When CdCaSr4O6 (C2/m) is calculated with OFR2, the energy of mixing from Sr2CdO3 and Sr2CaO3 in the P-3m1 structure is 0.866 meV/atom.